According to r²SCAN, NbInO4 (space group P2/c, #13) has a cell volume of 145.5 Å³ and a number of formula units Z of 2. At the vdW-DF-C09 level, SnMgGe2O7 (space group C2, #5) shows a conventional cell volume of 275.3 Å³ and a number of formula units Z of 2. At the MS0 level, Nb4C3N (space group P4/mmm, #123) shows a cell volume V (8 atoms) of 88.27 Å³. At the r²SCAN level, Cd2PbSe3 (space group C2/c, #15) shows a conventional cell volume (Z = 4) of 602.3 Å³. At the r²SCAN level, ZrHf2SiO8 (space group I-4m2, #119) shows a cell volume V of 287.2 Å³ and a number of formula units Z of 2. According to optPBE-vdW, CuV2 (space group P-3m1, #164) has a unit cell volume (6 atoms) of 78.77 Å³. At the HSE level, ZrY2C3 (space group I4/mmm, #139) shows a unit-cell volume of 180.3 Å³ and a number of formula units Z of 2. At the GGA-PBE level, ZrSi3O8 (space group P3m1, #156) shows a volume of the conventional unit cell of 242.6 Å³, a number of formula units Z of 1 and a volume per atom of 20.22 Å³.